PBE predicts that monoclinic TiO has a unit cell volume (Z = 10) of 217.1 Å³ and a volume per atom of 10.85 Å³.
PET-MAD-S 1.6 (machine-learned potential) gives NbWMoSi6 [Fmm2] a cell volume V (36 atoms) of 492.3 Å³.
PBEsol gives WZ InAs a volume of the conventional unit cell (4 atoms) of 112.3 Å³.
r2SCAN gives NaBaB5O9 [P21/c] a volume of the unit cell (64 atoms) of 748.2 Å³.
AM05 gives the Nb-Pt compound NbPt3 [Pm-3m, no. 221] a conventional cell volume (4 atoms) of 61.51 Å³.
r2SCAN predicts that the Ni-Pd-Ag compound Ni3Pd5Ag [I4mm, no. 107] has a unit cell volume of 250.6 Å³ and a number of atoms in the cell of 18.
r2SCAN predicts that calcium hafnium nitride (CaHfN2) [R-3m, no. 166] has a volume of the conventional unit cell (hexagonal axes, 12 atoms) of 155.6 Å³.
PET-OMAD-S+D3(BJ) (machine-learned potential) gives Al8Te3Se3S2 [Pm, no. 6] a unit cell volume of 393.7 Å³ and a number of formula units Z of 1.
r²SCAN+rVV10 predicts that SeAtCl [P1, no. 1] has a cell volume of 230.9 Å³ and a number of atoms in the cell of 6.
PET-OMat-S (machine-learned potential) predicts that BaO3 [Aea2] has a cell volume of 283.4 Å³ and a number of formula units Z of 4.
r2SCAN predicts that Sc6As3Sb2Bi [C2/m, no. 12] has a unit cell volume (Z = 2) of 556.7 Å³.
HSE06 gives the Sc-Ni-Al compound Sc3NiAl5 [P-62m, no. 189] a unit cell volume (9 atoms) of 158.3 Å³ and a volume per atom of 17.58 Å³.